Calculated properties

* Ca2Ni2Sn3 (C2/m), recoil-free γ-ray resonance absorption by tin-119: r2SCAN mean isomer shift against CaSnO3 or SnO2 1.85 mm/s
* LiTlMgF6 (P4_2nm): r2SCAN electron density of states mass 0.74 m_e, effective density of conduction states at 300 K 1.6e+19 per cm³, distance to the next conduction band 0.74 eV, hole mass 2.8 m_e, hole density of states mass 12 m_e, effective density of valence states at 300 K 1.1e+21 per cm³